r2SCAN+rVV10 run on K2PbPuS4 in P2/m finished: lead electric field gradient (Vzz) = 2.72 ×10²¹ V/m², quadrupole asymmetry parameter for lead = 0.29
r2SCAN run on melilite-type Gd2Be2GeO7 finished: gadolinium electric field gradient (Vzz) = -23.4 ×10²¹ V/m², quadrupole asymmetry parameter for gadolinium = 0.01, size of the Gd NMR quadrupolar coupling CQ = 718 MHz, highest NQR transition frequency for Gd = 359 MHz, beryllium electric field gradient (Vzz) = -0.45 ×10²¹ V/m², quadrupole asymmetry parameter for beryllium = 0.65
r2SCAN+rVV10 run on Rb2CuCl7 (rubidium copper chloride) in I4/mmm, #139 finished: rubidium electric field gradient (Vzz) = -0.06 ×10²¹ V/m², quadrupole asymmetry parameter for rubidium = 0.00, size of the Rb NMR quadrupolar coupling CQ = 0.193 MHz, highest NQR transition frequency for Rb = 0.096 MHz, copper electric field gradient (Vzz) = -11.4 ×10²¹ V/m², quadrupole asymmetry parameter for copper = 0.00
r2SCAN run on Mo-Pd-Ga compound MoPd12Ga3 in P4/mmm, #123 finished: molybdenum electric field gradient (Vzz) = 1.27 ×10²¹ V/m², quadrupole asymmetry parameter for molybdenum = 0.00, size of the Mo NMR quadrupolar coupling CQ = 0.676 MHz, highest NQR transition frequency for Mo = 0.203 MHz
r2SCAN+U run on Ba2Cu(AsO4)2 in C2/m, #12 finished: barium electric field gradient (Vzz) = -7.01 ×10²¹ V/m², quadrupole asymmetry parameter for barium = 0.08, size of the Ba NMR quadrupolar coupling CQ = 40.0 MHz, highest NQR transition frequency for Ba = 20.0 MHz, copper electric field gradient (Vzz) = -8.67 ×10²¹ V/m², quadrupole asymmetry parameter for copper = 0.11
r2SCAN+rVV10 run on RbRe3Br10 (rubidium rhenium bromide) in C2/m, #12 finished: rubidium electric field gradient (Vzz) = 3.39 ×10²¹ V/m², quadrupole asymmetry parameter for rubidium = 0.20, size of the Rb NMR quadrupolar coupling CQ = 11.0 MHz, highest NQR transition frequency for Rb = 5.52 MHz
r2SCAN run on V-Mo-Rh compound V2MoRh in Cmcm, #63 finished: vanadium electric field gradient (Vzz) = 0.27 ×10²¹ V/m², quadrupole asymmetry parameter for vanadium = 0.42, size of the V NMR quadrupolar coupling CQ = 0.339 MHz, highest NQR transition frequency for V = 0.071 MHz, molybdenum electric field gradient (Vzz) = 3.37 ×10²¹ V/m², quadrupole asymmetry parameter for molybdenum = 0.33
r2SCAN run on Ca-Pt-Sn compound CaPtSn3 in I4mm, #107 finished: calcium electric field gradient (Vzz) = 0.98 ×10²¹ V/m², quadrupole asymmetry parameter for calcium = 0.00, size of the Ca NMR quadrupolar coupling CQ = 0.970 MHz, highest NQR transition frequency for Ca = 0.208 MHz
r2SCAN run on CsGd2F7 (cesium gadolinium fluoride) in Cmmm, #65 finished: cesium electric field gradient (Vzz) = -8.77 ×10²¹ V/m², quadrupole asymmetry parameter for cesium = 0.75, size of the Cs NMR quadrupolar coupling CQ = 0.728 MHz, highest NQR transition frequency for Cs = 0.147 MHz, gadolinium electric field gradient (Vzz) = 6.77 ×10²¹ V/m², quadrupole asymmetry parameter for gadolinium = 0.41
r2SCAN+rVV10 run on CsAg3SeS in P3m1, #156 finished: selenium electric field gradient (Vzz) = 12.9 ×10²¹ V/m², quadrupole asymmetry parameter for selenium = 0.00, sulfur electric field gradient (Vzz) = 4.12 ×10²¹ V/m², quadrupole asymmetry parameter for sulfur = 0.00, size of the S NMR quadrupolar coupling CQ = 6.91 MHz, highest NQR transition frequency for S = 3.46 MHz
r2SCAN run on NiRh2Se2 in Ibam finished: nickel electric field gradient (Vzz) = -3.87 ×10²¹ V/m², quadrupole asymmetry parameter for nickel = 0.73, size of the Ni NMR quadrupolar coupling CQ = 15.2 MHz, highest NQR transition frequency for Ni = 8.23 MHz, rhodium electric field gradient (Vzz) = 3.63 ×10²¹ V/m², quadrupole asymmetry parameter for rhodium = 0.73
r2SCAN run on Zr-Pt-Au compound ZrPt2Au in I-4m2, #119 finished: zirconium electric field gradient (Vzz) = -1.16 ×10²¹ V/m², quadrupole asymmetry parameter for zirconium = 0.00, size of the Zr NMR quadrupolar coupling CQ = 4.95 MHz, highest NQR transition frequency for Zr = 1.48 MHz